Simulation summary

compound, symmetry, method, result
CeRhSn, P-62m, r2SCAN, cerium 5d density of states at the Fermi energy per eV per cerium atom 0.43; cerium 4f density of states at the Fermi energy per eV per cerium atom 3.19; rhodium 4d density of states at the Fermi energy per eV per rhodium atom 0.26; tin 5s density of states at the Fermi energy per eV per tin atom 0.012; tin 5p density of states at the Fermi energy per eV per tin atom 0.29
Ca2CuRhN2, Pmmm, r2SCAN, calcium 3d density of states at the Fermi energy per eV per calcium atom 0.13; copper 3d density of states at the Fermi energy per eV per copper atom 0.52; rhodium 4d density of states at the Fermi energy per eV per rhodium atom 0.47; nitrogen 2p density of states at the Fermi energy per eV per nitrogen atom 0.49
Fe5Pt6Al, Cmmm, r2SCAN, iron 3d density of states at the Fermi energy per eV per iron atom 0.78; platinum 5d density of states at the Fermi energy per eV per platinum atom 0.21; aluminum 3p density of states at the Fermi energy per eV per aluminum atom 0.20
AlSnP14, Pnma, r2SCAN, aluminum 3p density of states at the Fermi energy per eV per aluminum atom 0.19; tin 5s density of states at the Fermi energy per eV per tin atom 0.009; tin 5p density of states at the Fermi energy per eV per tin atom 0.21; phosphorus 3p density of states at the Fermi energy per eV per phosphorus atom 0.20